## Ta₄CoSi (P4/mcc)
r2SCAN results
calculated bandgap: 0.00 eV

## ScMoO4Cl (C2/m)
r2SCAN results
Bader volume averaged over Sc sites: 8.9 Å^3
Bader volume averaged over Mo sites: 11.5 Å^3
Bader volume averaged over O sites: 18.1 Å^3
Bader volume averaged over Cl sites: 32.0 Å^3

## Hf₄C₂SbAs (P6̄m2)
r2SCAN results
Vzz at the C nucleus: 0.10 ×10²¹ V/m²
EFG asymmetry parameter η at the C site: 0.00
Vzz at the Sb nucleus: -19.0 ×10²¹ V/m²
EFG asymmetry parameter η at the Sb site: 0.00
Sb quadrupolar coupling magnitude: 250 MHz
highest Sb NQR frequency: 75.0 MHz

## sodalite-type Li₄Be₃(PO₄)₃Br
r2SCAN results
average Bader charge of Li: 0.91 e
average Bader charge of Be: 1.77 e
average Bader charge of P: 3.90 e
average Bader charge of O: -1.65 e
average Bader charge of Br: -0.87 e

## Ca2GaRhO5 (Cmc21)
r2SCAN results
vibrational free energy at 50 K: 64 meV/atom
vibrational free energy at 100 K: 63 meV/atom
vibrational free energy at 200 K: 55 meV/atom
vibrational free energy at 298 K: 40 meV/atom
vibrational free energy at 600 K: -45 meV/atom
vibrational free energy at 1000 K: -212 meV/atom

## Pb₂Cu₁₀O₄(SeO₃)₄Cl₇ (Cm)
r2SCAN+U+rVV10 results
Bader volume averaged over Pb sites: 24.7 Å^3
Bader volume averaged over Cu sites: 11.6 Å^3
Bader volume averaged over Se sites: 16.8 Å^3
Bader volume averaged over Cl sites: 31.0 Å^3
Bader volume averaged over O sites: 13.3 Å^3

## MgGa₂SnN₄ (Pmn2₁)
G0W0 with spin-orbit coupling results
calculated bandgap: 2.84 eV

## WZ aluminum arsenide, under uniaxial strain of +2% in the [0001] direction
PBEsol+D3 results
calculated Eg^dir: 1.839 eV
experimental value: unstrained AlAs (zincblende, F-43m): smallest direct gap = 3.02 eV (300 K)